r2SCAN gives TiV₅Mn₆ (space group Cmmm) a Ti magnetic moment of -0.93 μ_B.